DFT results

When orthorhombic YFeO3 (Pnma) is calculated with r2SCAN+U (remark: the highest polar mode's), the zone-center TO phonon frequency is 553 1/cm. When orthorhombic palladium diselenide is calculated with r2SCAN0 (remark: the highest polar mode's), the zone-center TO phonon frequency is 268 1/cm. Experimentally, RbI (Fm-3m) has a zone-centre TO phonon of 9.6 meV, or 77.4 cm⁻¹. When rocksalt rubidium iodide (Fm-3m) is calculated with vdW-DF3-opt2, the zone-center TO phonon frequency is 81.5 1/cm.